First-principles data

HSE06 hybrid DFT run on AgNa15Rb8Sb8Se32 [I-4] finished: total magnetic moment per atom = 0.00 μB/atom
HSE06 hybrid DFT run on Pb6ZnSTe6 [R3m] (remark: doubtful: the cells may differ in a second way, such as a distortion that only some of them made, so their differences needn't come from the stated change) finished: atomic volume = 32.2 Å^3/atom